Within r2SCAN, orthorhombic SrPd5In7 (Imm2, No. 44) is found to have a convex hull distance ΔE_hull of 64 meV per atom, a crystal binding energy relative to isolated atoms of 3.55 eV atom⁻¹, a density of states at the Fermi energy of 0.44 per eV per atom, a band value of the electronic specific heat coefficient of 13.5 mJ/(mol K²) and a ρ of 8.99 g/cc.
Within r2SCAN, HfZr2NiRh2Al3 (Amm2) is found to have a convex hull distance ΔE_hull of 1 meV per atom, a crystal binding energy relative to isolated atoms of 5.74 eV atom⁻¹, a density of states at the Fermi energy of 0.49 per eV per atom, a band value of the electronic specific heat coefficient of 10.35 mJ/(mol K²), a ρ of 7.86 g/cc and an E_form (SOC) of -0.843 eV atom⁻¹.
tetragonal Y2Pd3AlGe4 (P-4m2, No. 115) was studied in r2SCAN, where its convex hull distance ΔE_hull equals 52 meV per atom, its crystal binding energy relative to isolated atoms equals 4.74 eV atom⁻¹, its density of states at the Fermi energy equals 0.21 per eV per atom, its band value of the electronic specific heat coefficient equals 5.0 mJ/(mol K²) and its ρ equals 7.42 g/cc.
Within r2SCAN, cubic Ti3AlO (Pm-3m, No. 221) is found to have a convex hull distance ΔE_hull of 85 meV per atom, a crystal binding energy relative to isolated atoms of 5.40 eV atom⁻¹, a density of states at the Fermi energy of 0.99 per eV per atom, a band value of the electronic specific heat coefficient of 11.60 mJ/(mol K²) and a ρ of 4.47 g/cc.
triclinic Zr13Fe2 (P-1, No. 2) was studied in r2SCAN, where its convex hull distance ΔE_hull equals 76 meV per atom, its crystal binding energy relative to isolated atoms equals 5.52 eV atom⁻¹, its density of states at the Fermi energy equals 1.07 per eV per atom, its band value of the electronic specific heat coefficient equals 37.8 mJ/(mol K²) and its ρ equals 6.67 g/cc.
Within r2SCAN, orthorhombic Sc6Co5Cu (Immm, No. 71) is found to have a convex hull distance ΔE_hull of 3 meV per atom, a crystal binding energy relative to isolated atoms of 4.60 eV atom⁻¹, a density of states at the Fermi energy of 0.40 per eV per atom, a band value of the electronic specific heat coefficient of 11.2 mJ/(mol K²) and a ρ of 5.48 g/cc.
Within r2SCAN, Zr5Fe4Ir (P4/mmm) is found to have a convex hull distance ΔE_hull of 127 meV per atom, a crystal binding energy relative to isolated atoms of 5.65 eV atom⁻¹, a density of states at the Fermi energy of 0.73 per eV per atom, a band value of the electronic specific heat coefficient of 17.3 mJ/(mol K²), a ρ of 8.57 g/cc and an E_form (SOC) of -0.222 eV atom⁻¹.
Within r2SCAN, tetragonal Ti2W (I4/mmm, No. 139) is found to have a convex hull distance ΔE_hull of 97 meV per atom, a crystal binding energy relative to isolated atoms of 5.72 eV atom⁻¹, a density of states at the Fermi energy of 1.15 per eV per atom, a band value of the electronic specific heat coefficient of 8.13 mJ/(mol K²), a ρ of 9.30 g/cc and an E_form (SOC) of 0.071 eV atom⁻¹.
monoclinic Ba2PdIn3 (Cm, No. 8) was studied in r2SCAN, where its convex hull distance ΔE_hull equals 37 meV per atom, its crystal binding energy relative to isolated atoms equals 3.20 eV atom⁻¹, its density of states at the Fermi energy equals 0.28 per eV per atom, its band value of the electronic specific heat coefficient equals 4.02 mJ/(mol K²) and its ρ equals 6.47 g/cc.
Within r2SCAN, hexagonal UAl3C3 (P63/mmc, No. 194) is found to have a convex hull distance ΔE_hull of 0.0 meV per atom, a crystal binding energy relative to isolated atoms of 5.91 eV atom⁻¹, a density of states at the Fermi energy of 0.18 per eV per atom, a band value of the electronic specific heat coefficient of 3.01 mJ/(mol K²), a ρ of 6.73 g/cc and an E_form (SOC) of -0.332 eV atom⁻¹.
Within r2SCAN, tetragonal LaAu3Al4 (P4/mmm, No. 123) is found to have a convex hull distance ΔE_hull of 1 meV per atom, a crystal binding energy relative to isolated atoms of 4.27 eV atom⁻¹, a density of states at the Fermi energy of 0.44 per eV per atom, a band value of the electronic specific heat coefficient of 8.32 mJ/(mol K²), a ρ of 8.74 g/cc and an E_form (SOC) of -0.742 eV atom⁻¹.
monoclinic La4Pd2N (C2/m, No. 12) was studied in r2SCAN, where its convex hull distance ΔE_hull equals 40 meV per atom, its crystal binding energy relative to isolated atoms equals 5.00 eV atom⁻¹, its density of states at the Fermi energy equals 0.68 per eV per atom, its band value of the electronic specific heat coefficient equals 11.27 mJ/(mol K²) and its ρ equals 7.35 g/cc.
Within r2SCAN+U, orthorhombic CuCr2PuO8 (Cmmm, No. 65) is found to have a convex hull distance ΔE_hull of 99 meV per atom, a density of states at the Fermi energy of 0.38 per eV per atom, a band value of the electronic specific heat coefficient of 10.8 mJ/(mol K²), a ρ of 6.88 g/cc and an E_form (SOC) of -2.062 eV atom⁻¹.
rhombohedral CuAu4Zn2Sn (R-3m, No. 166) was studied in r2SCAN, where its convex hull distance ΔE_hull equals 75 meV per atom, its crystal binding energy relative to isolated atoms equals 3.07 eV atom⁻¹, its density of states at the Fermi energy equals 0.29 per eV per atom, its band value of the electronic specific heat coefficient equals 5.44 mJ/(mol K²), its ρ equals 13.22 g/cc and its E_form (SOC) equals -0.095 eV atom⁻¹.
Within r2SCAN, tetragonal Ni2PdPtSi2 (P4mm, No. 99) is found to have a convex hull distance ΔE_hull of 0.0 meV per atom, a crystal binding energy relative to isolated atoms of 5.40 eV atom⁻¹, a density of states at the Fermi energy of 0.13 per eV per atom, a band value of the electronic specific heat coefficient of 1.86 mJ/(mol K²), a ρ of 10.44 g/cc and an E_form (SOC) of -0.646 eV atom⁻¹.
Within r2SCAN, monoclinic Co6NiPt (C2/m, No. 12) is found to have a convex hull distance ΔE_hull of 43 meV per atom, a crystal binding energy relative to isolated atoms of 4.86 eV atom⁻¹, a density of states at the Fermi energy of 0.73 per eV per atom, a band value of the electronic specific heat coefficient of 13.76 mJ/(mol K²), a ρ of 11.03 g/cc and an E_form (SOC) of -0.025 eV atom⁻¹.
trigonal PbCoPtO6 (P-31c, No. 163) was studied in r2SCAN+U, where its convex hull distance ΔE_hull equals 86 meV per atom, its density of states at the Fermi energy equals 0.39 per eV per atom, its band value of the electronic specific heat coefficient equals 8.19 mJ/(mol K²), its ρ equals 9.13 g/cc and its E_form (SOC) equals -0.875 eV atom⁻¹.
Within r2SCAN, hexagonal Y3IrPtAgIn3 (P-6, No. 174) is found to have a convex hull distance ΔE_hull of 0.0 meV per atom, a crystal binding energy relative to isolated atoms of 4.74 eV atom⁻¹, a density of states at the Fermi energy of 0.62 per eV per atom, a band value of the electronic specific heat coefficient of 13.05 mJ/(mol K²), a ρ of 9.32 g/cc and an E_form (SOC) of -0.818 eV atom⁻¹.
tetragonal Ta2WRh9 (P4/mmm, No. 123) was studied in r2SCAN, where its convex hull distance ΔE_hull equals 7 meV per atom, its crystal binding energy relative to isolated atoms equals 6.59 eV atom⁻¹, its density of states at the Fermi energy equals 0.48 per eV per atom, its band value of the electronic specific heat coefficient equals 13.6 mJ/(mol K²), its ρ equals 14.23 g/cc and its E_form (SOC) equals -0.517 eV atom⁻¹.
Within r2SCAN, MgRh4Se8 (F-43m) is found to have a convex hull distance ΔE_hull of 91 meV per atom, a crystal binding energy relative to isolated atoms of 3.93 eV atom⁻¹, a density of states at the Fermi energy of 1.04 per eV per atom, a band value of the electronic specific heat coefficient of 32.0 mJ/(mol K²) and a ρ of 6.14 g/cc.
Within r2SCAN, orthorhombic Sc2Ni2In (Cmmm, No. 65) is found to have a convex hull distance ΔE_hull of 6 meV per atom, a crystal binding energy relative to isolated atoms of 4.49 eV atom⁻¹, a density of states at the Fermi energy of 0.58 per eV per atom, a band value of the electronic specific heat coefficient of 6.80 mJ/(mol K²) and a ρ of 6.16 g/cc.
Within r2SCAN, rhombohedral EuAg4Sb2 (R-3m, No. 166) is found to have a convex hull distance ΔE_hull of 4 meV per atom, a crystal binding energy relative to isolated atoms of 3.05 eV atom⁻¹, a density of states at the Fermi energy of 0.24 per eV per atom, a band value of the electronic specific heat coefficient of 3.99 mJ/(mol K²), a ρ of 8.62 g/cc and an E_form (SOC) of -0.366 eV atom⁻¹.
Within r2SCAN, hexagonal Ir2Al5 (P63/mmc, No. 194) is found to have a convex hull distance ΔE_hull of 0.0 meV per atom, a crystal binding energy relative to isolated atoms of 5.42 eV atom⁻¹, a density of states at the Fermi energy of 0.08 per eV per atom, a band value of the electronic specific heat coefficient of 1.40 mJ/(mol K²), a ρ of 7.99 g/cc and an E_form (SOC) of -0.802 eV atom⁻¹.
Within r2SCAN, hexagonal SrZrZn4 (P6/mmm, No. 191) is found to have a convex hull distance ΔE_hull of 0.0 meV per atom, a crystal binding energy relative to isolated atoms of 2.57 eV atom⁻¹, a density of states at the Fermi energy of 0.38 per eV per atom, a band value of the electronic specific heat coefficient of 5.40 mJ/(mol K²) and a ρ of 5.87 g/cc.
Hf15Zr (P-6m2) was studied in r2SCAN, where its convex hull distance ΔE_hull equals 4 meV per atom, its crystal binding energy relative to isolated atoms equals 6.32 eV atom⁻¹, its density of states at the Fermi energy equals 0.62 per eV per atom, its band value of the electronic specific heat coefficient equals 23.4 mJ/(mol K²), its ρ equals 12.81 g/cc and its E_form (SOC) equals 0.001 eV atom⁻¹.
Within r2SCAN, Ag7Au5 (Pmm2) is found to have a convex hull distance ΔE_hull of 23 meV per atom, a crystal binding energy relative to isolated atoms of 3.15 eV atom⁻¹, a density of states at the Fermi energy of 0.26 per eV per atom, a band value of the electronic specific heat coefficient of 7.4 mJ/(mol K²), a ρ of 13.87 g/cc and an E_form (SOC) of -0.049 eV atom⁻¹.
Within r2SCAN, monoclinic Ga3Al8 (C2/m, No. 12) is found to have a convex hull distance ΔE_hull of 54 meV per atom, a crystal binding energy relative to isolated atoms of 3.33 eV atom⁻¹, a density of states at the Fermi energy of 0.36 per eV per atom, a band value of the electronic specific heat coefficient of 9.2 mJ/(mol K²) and a ρ of 3.96 g/cc.
triclinic Ti2V2Mo5 (P1, No. 1) was studied in r2SCAN, where its convex hull distance ΔE_hull equals 35 meV per atom, its crystal binding energy relative to isolated atoms equals 5.31 eV atom⁻¹, its density of states at the Fermi energy equals 0.89 per eV per atom, its band value of the electronic specific heat coefficient equals 18.81 mJ/(mol K²) and its ρ equals 8.24 g/cc.
orthorhombic Sc11Mg9Zn4 (Cmmm, No. 65) was studied in r2SCAN, where its convex hull distance ΔE_hull equals 19 meV per atom, its crystal binding energy relative to isolated atoms equals 2.88 eV atom⁻¹, its density of states at the Fermi energy equals 0.81 per eV per atom, its band value of the electronic specific heat coefficient equals 45.8 mJ/(mol K²) and its ρ equals 3.10 g/cc.
TaRhP (Pnma) was studied in r2SCAN, where its convex hull distance ΔE_hull equals 32 meV per atom, its crystal binding energy relative to isolated atoms equals 6.45 eV atom⁻¹, its density of states at the Fermi energy equals 0.56 per eV per atom, its band value of the electronic specific heat coefficient equals 3.96 mJ/(mol K²), its ρ equals 12.39 g/cc and its E_form (SOC) equals -0.852 eV atom⁻¹.
Within r2SCAN, trigonal Pd7Cu2 (P-31m, No. 162) is found to have a convex hull distance ΔE_hull of 13 meV per atom, a crystal binding energy relative to isolated atoms of 4.10 eV atom⁻¹, a density of states at the Fermi energy of 1.26 per eV per atom, a band value of the electronic specific heat coefficient of 26.73 mJ/(mol K²) and a ρ of 11.29 g/cc.
monoclinic Y6Sn2BiTe3 (C2/m, No. 12) was studied in r2SCAN+rVV10, where its convex hull distance ΔE_hull equals 3 meV per atom, its crystal binding energy relative to isolated atoms equals 4.92 eV atom⁻¹, its density of states at the Fermi energy equals 0.20 per eV per atom, its band value of the electronic specific heat coefficient equals 5.6 mJ/(mol K²), its ρ equals 6.30 g/cc and its E_form (SOC) equals -1.328 eV atom⁻¹.